First-principles data

Compound; Space group; Case; Theory; Remark; Surface energy per unit area [J/m^2]
ZrS; P4/nmm, tetragonal; (100) surface, 12.5 Å film; r²SCAN+SOC; -; 1.3
VW4Mo4; Fmmm; (011) surface; r2SCAN; -; 3.4
LiSc4Se5S; C2/m; (101) surface; r2SCAN; -; 0.5
K2Sr2Si2O7; P-31m; (10-12) surface; r2SCAN; -; 0.9
ordered Fe3Ga0.5Al0.5; P4/mmm, tetragonal; (112) surface, terminated by Fe6GaAl over Fe6GaAl; r2SCAN; -; 2.1
Rb3BAs2; C2/c, monoclinic; (11-1) surface, terminated by Rb over As; r²SCAN+rVV10; -; 0.3
KB5O7(OH)2·H2O; P21/c, monoclinic; (001) surface, terminated by H over O (out of B2O), O2H (out of O3H), a half-occupied layer of O, O (out of O3H), B, B (out of BO), 2 B and O; r²SCAN+rVV10; -; 0.4
CsPt2Al; I-42d, tetragonal; (112) surface; r2SCAN; perhaps lowered by a distortion; 0.1
Ni2In3; P-3m1, trigonal; (10-10) surface, terminated by a half-occupied layer of In over NiIn; r2SCAN; -; 1.2
RhAlGe; F-43m, cubic; (111) surface; r2SCAN; -; 1.1
Y2Mg; Cmcm; (001) surface, ending in Y2Mg over Y2Mg; r2SCAN; -; 1.0
ZnSeO4·H2O; C2/c, monoclinic; (010) surface, terminated by 2 O over 2 H; r2SCAN; -; 0.5
Nb3Ru4Al; P4/mmm; (110) surface, 6.5 Å film; r2SCAN; -; 2.3
Nb4Ru5Ir; P-1, triclinic; (001) surface, 12.2 Å film; HSE06; doubtful: it includes the strain energy of another functional's geometry; 3.0
AgIn3P2Se2; P-4m2, tetragonal; (001) surface, terminated by a half-occupied layer of Ag over Se; r²SCAN+rVV10; -; 0.3
MgCd2BeS4; I-4, tetragonal; (103) surface; r²SCAN+rVV10; -; 0.8